First-principles data

Compound  Space group  Functional  Result
GaAlNP  Pmm2  PBE  unit-cell volume (Z = 1) 62.85 Å³; volume per atom 15.71 Å³
Mg2PdZn  Immm  PBEsol  unit cell volume 129.4 Å³; number of formula units Z 2
InGaSeTe  P-6m2  LDA  conventional cell volume 229.3 Å³; number of formula units Z 2; volume per atom 28.66 Å³
V4ZnAlC2  P-6m2  HISS  volume of the conventional unit cell 91.75 Å³; number of atoms in the cell 8
Ba₃MgTa₂O₉  P6₃/mmc  HSE06  unit cell volume (30 atoms) 428.1 Å³
ScCuSb  P6₃mc  PBE  conventional cell volume 115.4 Å³; number of formula units Z 2
hcp Fe  P6₃/mmc  PET-OMat-S (machine-learned potential)  cell volume (2 atoms) 20.41 Å³
Ta₃B₄As  P6̄m2  r2SCAN  volume of the conventional unit cell 88.00 Å³; number of formula units Z 1
HoNi₁₀Si₂  P4/nmm  PBE  conventional cell volume (26 atoms) 309.7 Å³; volume per atom 11.91 Å³
Zr3InN  Cmcm  r2SCAN  cell volume (Z = 4) 370.8 Å³
CaGaSiH  P3m1  r2SCAN+rVV10  unit cell volume (4 atoms) 67.32 Å³; volume per atom 16.83 Å³
Sr₃Zn₃Al  Cmcm  r2SCAN  unit-cell volume (Z = 4) 769.7 Å³
V₁₂FeSi₃  Pmmm  r2SCAN  unit cell volume (16 atoms) 203.0 Å³
HfTa  Fd-3m  HISS  unit-cell volume 321.9 Å³; number of atoms in the cell 16
In₂Mg  I4/mcm  HSE06  volume of the unit cell 303.3 Å³; number of atoms in the cell 12
GaNbO4  P2/c  MACE-MPA-0 (machine-learned potential)  conventional cell volume (Z = 2) 133.4 Å³